compound; symmetry; theory; result
trigonal potassium hexafluorostannate(IV); P3̄m1; DFT (PBEsol); unit cell volume (9 atoms) 139.1 Å³
monoclinic Mg₄SSeTe₃Zn; Cm; MACE-MPA-0 (machine-learned potential); "unit cell volume 593.3 Å³; number of atoms in the cell 20"
hexagonal BrHISc; P6₃mc; HSE06+D3; "unit cell volume 175.4 Å³; number of formula units Z 2"
rhombohedral ordered Sn₀.₅Ge₀.₁₂₅Si₀.₃₇₅; R3m; DFT (PBEsol); unit cell volume (hexagonal axes, 24 atoms) 651.5 Å³
orthorhombic Ge₂PtTe₃; Immm; PET-OMat-S (machine-learned potential); "unit cell volume 298.1 Å³; number of formula units Z 2"
Lu3MgH6; P-3m1; DFT (r2SCAN); "unit cell volume 236.0 Å³; number of formula units Z 2"
Ti2Mo2SSe7; P3m1; r²SCAN+D3(BJ); "unit cell volume 250.5 Å³; number of formula units Z 1"
hexagonal AgCuGa₂O₄; P6̄m2; hybrid DFT (HSE06); "unit cell volume (Z = 1) 92.06 Å³; volume per atom 11.51 Å³"
monoclinic Ag₃Ba₆Zn; P2₁/m; DFT (r2SCAN); "unit cell volume (20 atoms) 866.0 Å³; volume per atom 43.30 Å³"
InGaAsSb; Cm; DFT (PBEsol); unit cell volume (24 atoms) 689.6 Å³
Ni2InSb; Fm-3m; SCAN; "unit cell volume 250.6 Å³; number of formula units Z 4"
orthorhombic Al₃As₄In; Amm2; GFN1-xTB (tight binding); "unit cell volume 353.1 Å³; number of formula units Z 2"
monoclinic AlN₂NaZn; P2₁/m; r²SCANh; "unit cell volume 118.6 Å³; number of atoms in the cell 10"
orthorhombic CrMo₃; Immm; SevenNet-0 (machine-learned potential); "unit cell volume 119.5 Å³; number of formula units Z 2"
K3Al12O4N10; I-4m2; r²SCAN+rVV10; "unit cell volume (58 atoms) 701.2 Å³; volume per atom 12.09 Å³"
Ni3MnO4; I4/mmm; r²SCAN+U; unit cell volume (16 atoms) 153.4 Å³
monoclinic BiCd₄Na₄P₂Sb; Pm; DFT (r2SCAN); "unit cell volume (Z = 1) 301.8 Å³; volume per atom 25.15 Å³"
monoclinic F₅IrTi; Cm; r²SCAN+U; "unit cell volume 1967 Å³; number of formula units Z 16"
NaInZrF6; P312; MS-B86bl; "unit cell volume 183.2 Å³; number of formula units Z 1; volume per atom 20.36 Å³"
Hf2TiNb2N5; Immm; SevenNet-0 (machine-learned potential); unit cell volume (Z = 2) 221.6 Å³
triclinic Ba₄N₄V; P1̄; DFT (r2SCAN); "unit cell volume 410.8 Å³; number of atoms in the cell 18"
Ba2SrPbS4; P2/m; vdW-DF3-opt1; "unit cell volume 233.0 Å³; number of atoms in the cell 8"
cubic cobalt metal; Fm3̄m; DFT (PBE); "unit cell volume 43.47 Å³; number of atoms in the cell 4"
monoclinic CP₂S₃Y₆; C2/m; MACE-MPA-0 (machine-learned potential); "unit cell volume 507.4 Å³; number of formula units Z 2"